DFT results

| formula | symmetry | system | functional | average outward relaxation of the first-neighbor shell around the defect [Å] | displacement d_max of the most displaced host atom [Å] |
|---|---|---|---|---|---|
| InAl5P6 | No. 21 | neutral P_Al (site 2 of 3), supercell size: 24 atoms | r2SCAN | 0.018 | 0.052 |
| La2HfO5 | C2/c | neutral O vacancy (site 3 of 3), 48-atom cell | HSE06 | 0.042 | 0.093 |